DFT results

## CsAgYBr6 in C2
r2SCAN+rVV10 results
barycentre of the filled part of the Br 4p band referenced to the valence band edge E_v: -1.71 eV

## Ac2H2TeSe in P-3m1
r2SCAN results
barycentre of the filled part of the Te 5s band referenced to the valence band edge E_v: -9.37 eV
Te 5p orbital occupancy per atom: 4.4
barycentre of the filled part of the Te 5p band referenced to the valence band edge E_v: -0.95 eV
Se 4p orbital occupancy per atom: 4.5
barycentre of the filled part of the Se 4p band referenced to the valence band edge E_v: -1.59 eV